We ran r2SCAN+rVV10 on La4SiSb2 (space group I-42d) and found that its elastic modulus c11 is 106 GPa, its elastic modulus c12 is 36.1 GPa, its elastic modulus c13 is 21.6 GPa, its elastic modulus c33 is 92.8 GPa, its elastic modulus c44 is 23.4 GPa and its elastic modulus c66 is 28.7 GPa.

We ran HSE06 hybrid DFT on InRu2O6 (space group P-3m1) and found that its calculated energy gap is 0.6 eV.